Calculated properties

formula & symmetry & case & functional & remark & result \\
\hline
ordered ZnTe₀.₂₅Se₀.₇₅ & No. 160 & - & HSEsol & - & magnetic moment per atom 0.0 μB/atom \\
ScSbSe & No. 129 & - & DFT (r2SCAN) & - & real part ε_1 of the complex permittivity for 633 nm light 3.6; ε_2 at 633 nm 11 \\
GaAgGeSe₄(001) surface & No. 82 & terminated by half a layer of Ge over 2 Se, from the bulk band edges & hybrid DFT (HSE06) & - & surface ionization potential (IP) 6.2 eV \\
film of Sc₀.₇Zn₀.₃O₁.₃₅ on monolayer WS₂ & - & - & r2SCAN with hybrid band edges & a learned potential made the glass; this method failed its lab check & conduction-band offset ΔE_c (Sc₀.₇Zn₀.₃O₁.₃₅ relative to WS₂) 2.009 eV; valence-band offset ΔE_v (hole barrier) 1.124 eV \\
Rb3LiU3S8 & R-3m & - & r2SCAN+rVV10 & - & effective density of states in the valence band at 300 K 5.8e+20 cm⁻³; energy separation to the next valence band of the same spin 0.00 eV; energy offset to the valence-band maximum of the other spin channel 1.43 eV \\
Ga3Al4As6Sb & Imm2 & neutral Ga-on-Al antisite (site 1 of 4), 28-atom cell, from the pure elements & DFT (PBEsol) & - & defect formation enthalpy ΔH_f 0.2 eV \\
BiY₂O₅(102) surface & No. 14 & terminated by 6 O (out of 10 O) over YBi & DFT (r2SCAN) & - & E_vac − E_F 6.0 eV \\
4H-SiC & No. 186 & S_C–B_Si center & hybrid DFT (HSE06) & - & E(0/+1) - E_VBM 3.06 eV; E_CBM - E(0/+1) 0.08 eV \\